First-principles data

At the r²SCAN level, Co2NiPt [P4/mmm, tetragonal] shows a site moments (Co) of 2.12 μB, a site moments (Ni) of 0.87 μB and a site moments (Pt) of 0.38 μB.

At the r²SCAN level, Ca2IrCuGa [Imm2] shows an energy of formation of -0.49 eV per atom.

According to r²SCAN, RhPtZn3Sn2 [P6_3/mmc, hexagonal] has a shear modulus of 42.8 GPa, a Young's modulus of 115 GPa, a Poisson ratio of 0.35, a density of 9.77 g/cm³, a hydrostatic bulk modulus of 125 GPa and a universal anisotropy index of 0.20.

At the r²SCAN level, TiZnBi [I4/mmm, tetragonal] (+1.8% [110]/[001] shear strain) shows a lowest optical phonon at the zone centre (negative if imaginary) of 67.46 cm⁻¹.

At the r²SCAN+rVV10 with HSE06 band edges level, Dy on Ge's site in alpha-GeTe [R3m] (remark: further charges may be stable; 4f levels left out) shows a transition level above valence band (+1/0) of 0.72 eV and a transition level below conduction band (+1/0) of 0.00 eV.

At the r²SCAN level, BaAgCd2 [Cmcm, orthorhombic] shows a field gradient Vzz (Ba) of 5.75 ×10²¹ V/m², a field gradient's asymmetry (Ba) of 0.43, a quadrupole coupling size (Ba) of 32.8 MHz, a highest NQR line (Ba) of 16.9 MHz, a field gradient Vzz (Ag) of 12.0 ×10²¹ V/m² and a field gradient's asymmetry (Ag) of 0.39.

According to r²SCAN, PdS2 [Pnnm] has an electrons per atom (filled shells, Pd 4d) of 9.0, a band centre from the Fermi level (filled shells, Pd 4d) of -3.24 eV, an electrons per atom (filled shells, S 3p) of 4.2 and a band centre from the Fermi level (filled shells, S 3p) of -5.03 eV.

According to HSE, the (101) surface of Sc2Cu2Bi [P4/mbm] (8.4 Å film) (remark: doubtful: it includes the strain energy of another functional's geometry) has a surface energy of 1.27 J/m².

According to r²SCAN, Ca2PtGa7 [P-4m2, tetragonal] has a states at the Fermi level of 0.29 per eV per atom.

At the r²SCAN with HSE06 band edges level, H_i in Bi3TaO7 [P-1, triclinic] (growth conditions giving the lowest defect formation energy) (remark: further charges may be stable) shows a formation energy with Fermi level at valence band top (charge +1) of -1.36 eV and a formation energy with Fermi level at valence band top (charge -1) of 4.08 eV.

At the r²SCAN+rVV10 with independent particles and HSE06's gap, where absorption reaches 1 per μm level, Ba6PdTi2O11 [Immm] (remark: by direct transitions alone, 0.54 eV above the indirect gap) shows a photon energy at which absorption reaches 1 per μm of 4.07 eV.

According to r²SCAN+U, Ra2YCo3O7 [P2/m, monoclinic] has a net moment of 0.19 μB per atom.